Simulation summary

tetragonal La3AgIn2 (P4/mmm, No. 123) by r2SCAN → CIE 1976 lightness 81, CIELAB red-green coordinate a* 0.00, CIELAB yellow-blue coordinate b* 5, C*ab 5
Y5Ir2Zn (I4/mcm) by r2SCAN → CIE 1976 lightness 80, CIELAB red-green coordinate a* 1, CIELAB yellow-blue coordinate b* 2, C*ab 2
hexagonal DyZnGa (P63/mmc, No. 194) by r2SCAN → CIE 1976 lightness 73, CIELAB red-green coordinate a* 6, CIELAB yellow-blue coordinate b* 10, C*ab 11
hexagonal CaPd3PtB (P6/mmm, No. 191) by r2SCAN → CIE 1976 lightness 78, CIELAB red-green coordinate a* -2, CIELAB yellow-blue coordinate b* 2, C*ab 3
Ti4CoCu (P4/mmm) by r2SCAN → CIE 1976 lightness 82, CIELAB red-green coordinate a* -3, CIELAB yellow-blue coordinate b* 6, C*ab 7
SrMgPdGa (R3m) by r2SCAN → CIE 1976 lightness 82, CIELAB red-green coordinate a* -6, CIELAB yellow-blue coordinate b* 12, C*ab 13
V4Cr3Al (P4/mmm) by r2SCAN → CIE 1976 lightness 79, CIELAB red-green coordinate a* -1, CIELAB yellow-blue coordinate b* -4, C*ab 4
tetragonal Sr2PdCuN (P4/mmm, No. 123) by r2SCAN → CIE 1976 lightness 74, CIELAB red-green coordinate a* -2, CIELAB yellow-blue coordinate b* -3, C*ab 4
tetragonal ScRh2Zn (P4/mmm, No. 123) by r2SCAN → CIE 1976 lightness 75, CIELAB red-green coordinate a* -1, CIELAB yellow-blue coordinate b* -2, C*ab 2
monoclinic Ca3ScHf2As6 (C2/m, No. 12) by r2SCAN → CIE 1976 lightness 70, CIELAB red-green coordinate a* -6, CIELAB yellow-blue coordinate b* 14, C*ab 15
tetragonal LaPdAlSi2 (I-4m2, No. 119) by r2SCAN → CIE 1976 lightness 74, CIELAB red-green coordinate a* 0.00, CIELAB yellow-blue coordinate b* -5, C*ab 5
BaAu3As3 (Pm-3n) by r2SCAN+rVV10 → CIE 1976 lightness 79, CIELAB red-green coordinate a* 1, CIELAB yellow-blue coordinate b* 5, C*ab 5
monoclinic Sr2PdZn2 (C2/m, No. 12) by r2SCAN → CIE 1976 lightness 82, CIELAB red-green coordinate a* -3, CIELAB yellow-blue coordinate b* 3, C*ab 4
tetragonal Nb5Cr4Fe (P4/mmm, No. 123) by r2SCAN → CIE 1976 lightness 82, CIELAB red-green coordinate a* -1, CIELAB yellow-blue coordinate b* 0.00, C*ab 1
W2MoMnB4 (Pmm2) by r2SCAN → CIE 1976 lightness 79, CIELAB red-green coordinate a* 0.00, CIELAB yellow-blue coordinate b* 3, C*ab 3
orthorhombic ScNi6Ge6 (Immm, No. 71) by r2SCAN → CIE 1976 lightness 76, CIELAB red-green coordinate a* -1, CIELAB yellow-blue coordinate b* 4, C*ab 4
tetragonal HfPd9Cu2 (P4/mmm, No. 123) by r2SCAN → CIE 1976 lightness 80, CIELAB red-green coordinate a* 2, CIELAB yellow-blue coordinate b* -1, C*ab 2
tetragonal Tc3P (I-42m, No. 121) by r2SCAN → CIE 1976 lightness 84, CIELAB red-green coordinate a* 0.00, CIELAB yellow-blue coordinate b* 1, C*ab 1
tetragonal SrCaLa2Co (P4/mmm, No. 123) by r2SCAN → CIE 1976 lightness 80, CIELAB red-green coordinate a* -2, CIELAB yellow-blue coordinate b* 4, C*ab 5
tetragonal PdCuGa4 (I4/mcm, No. 140) by r2SCAN → CIE 1976 lightness 86, CIELAB red-green coordinate a* -1, CIELAB yellow-blue coordinate b* 8, C*ab 8
HfPt5Ge (P4/mmm) by r2SCAN → CIE 1976 lightness 81, CIELAB red-green coordinate a* 2, CIELAB yellow-blue coordinate b* -4, C*ab 4
CaPdP (Pmc21) by r2SCAN → CIE 1976 lightness 74, CIELAB red-green coordinate a* -2, CIELAB yellow-blue coordinate b* -1, C*ab 2
monoclinic Mg2In5 (C2/c, No. 15) by r2SCAN → CIE 1976 lightness 96, CIELAB red-green coordinate a* 0.00, CIELAB yellow-blue coordinate b* 0.00, C*ab 0.00
orthorhombic PdPt3In (Pnma, No. 62) by r2SCAN → CIE 1976 lightness 83, CIELAB red-green coordinate a* -1, CIELAB yellow-blue coordinate b* 1, C*ab 2